Simulation summary

Compound; Space group; Case; Method; Remark; Result; lab value
orthorhombic InS; Pnnm; -; DFT-r2SCAN; -; "electron–LO-phonon coupling constant α_e 0.741; electron polaron binding energy 24 meV; electron polaron effective mass 0.43 m0; hole Fröhlich coupling constant 0.880; polaron binding energy for holes 29 meV; hole-polaron mass m_pol 0.69 m0"; -
triclinic ReRbH2Cl8; P-1; -; r²SCAN+rVV10; -; ΔE_f -1.04 eV/atom; -
VO2F; P1; -; DFT-HSE06; -; calculated band gap 3.16 eV; -
KBa15Fe8S32; Cm; -; r²SCAN+rVV10; -; bulk elastic modulus 42 GPa; -
orthorhombic Al3Cu2La3; Cmcm; -; DFT-r2SCAN; -; "reflectivity for light of wavelength 450 nm 60 %; reflectivity for light of wavelength 550 nm 61 %; reflectivity for light of wavelength 633 nm 57 %; reflectivity for light of wavelength 650 nm 57 %"; -
garnet Al5Y3O12; -; Ag_i migration, q = +1; DFT-HSE06; -; ΔE_m for 3D migration 0.62 eV; -
Ni6AlGe; Fm-3m; double counting: fixed, bands: r2scan, kelvin: 600; r²SCAN+DMFT at 600 K with a fixed double counting; -; minimum of the magnetic-ion character at the VBM and at the CBM (DMFT, 0 if gapless or if the gap is set by a wide band) 0.00 %; -
orthorhombic MgSb; Pnma; -; r²SCAN+rVV10; -; "reflectivity for light of wavelength 450 nm 37 %; reflectivity for light of wavelength 550 nm 41 %; reflectivity for light of wavelength 633 nm 49 %; reflectivity for light of wavelength 650 nm 49 %"; -
UTeO6; P21/c; -; DFT-HSE06; -; calculated band gap 3.22 eV; -
Sr3P6O6N8; P-3; -; DFT-r2SCAN; -; "percent a-axis strain at 1% volumetric strain 0.25; percent change in lattice parameter c per 1% change in volume 0.49"; -
cubic CuAu; Pm-3m; -; HSE12s; -; calculated band gap 0.00 eV; -
monoclinic Gd2Sr2O5; C2/m; -; DFT-r2SCAN; -; "density 6.06 g cm⁻³; energy above the lowest-energy combination of other phases 52 meV atom⁻¹; cohesion energy 6.21 eV/atom"; -
tetragonal NiTiHf2; P4mm; -; DFT-r2SCAN; -; "electronic DOS in a window of about ±0.2 eV centered on the Fermi energy 1.038 states/eV per atom; mean Fermi speed 2.413 10⁵ m/s; directionally averaged bare plasma frequency 3.594 eV; in-plane Drude plasma frequency 3.746 eV; bare c-axis plasma frequency ω_p,c 3.268 eV; directionally averaged resistivity–mean free path product 11.41 10⁻¹⁶ Ω m²"; -
tetragonal In2MgTe4; I-4; -; r²SCANh; -; "calculated smallest valence-to-conduction band separation at the same k-point 2.22 eV; calculated SOC-corrected band gap 1.94 eV; density 5.03 g cm⁻³; energy above the lowest-energy combination of other phases -12 meV atom⁻¹"; In2MgTe4 (β-Cu2HgI4 type, I-42m): density = 5.39 g/cm³
chalcopyrite GaCuSe2; -; (111) surface plane; r²SCAN+rVV10; may be polar; surface energy per unit area 0.73 J/m²; -
orthorhombic Na3N; Pnma; -; DFT-r2SCAN; -; "r²SCAN fraction of the positive part of CTE(300 K) compensated by modes with γ_i < 0 0.00 %; mean linear thermal expansion coefficient at 300 K within the full quasi-harmonic approximation (r2SCAN) 48.1 ppm/K; tensile modulus × squared mean CLTE (300 K, r2SCAN) 65.2 J/(m³ K²)"; -
Zr5Rh; Cmmm; -; DFT-r2SCAN; -; "G 37.7 GPa; Young modulus 101 GPa; Poisson's ratio 0.34; density 7.28 g cm⁻³; bulk modulus of elasticity 104 GPa; universal anisotropy factor A_U 0.61"; -
tetragonal AlInAu2La; P4/nmm; -; DFT-r2SCAN; -; ΔE_f -0.79 eV/atom; -
P63/mmc Zr(10-10) on P3121 Se(10-10); -; -; r²SCAN+rVV10; this method failed a lab check: work of separation; ideal work of separation (W_sep) 5.38 J/m²; -
NdSF; P4/nmm; Nd vacancy, in the growth that favours it most; r²SCAN with HSE06 band edges; further charges may be stable; formation energy ΔE_f with the Fermi level at the center of the bandgap 2.87 eV; -
Ag3NbTe2S2; Cmm2; -; DFT-r2SCAN; -; r2SCAN gap without SOC 1.25 eV; -
orthorhombic FeCs2O4; Pnma; -; r²SCAN+U shifted to the HSE06 gap; -; "energy at which direct absorption first reaches 1 per micrometre 3.53 eV; calculated absorption onset relative to the band gap 0.03 eV; energy at which direct absorption first reaches 10 per micrometre 3.63 eV; direct absorption coefficient at 589 nm 0.00 per μm; η_max of an ideal 0.5 μm thick solar cell (direct transitions only) 1.1 %"; -
hexagonal IrMn3; P6_3/mmc; -; DFT-r2SCAN; -; "imaginary part of the interband dielectric function at 3 eV 19; imaginary part of the interband dielectric function at 5 eV 9.2"; -
tetragonal Pt5ScSi; P4/mmm; -; DFT-r2SCAN; -; maximum phonon energy 46 meV; -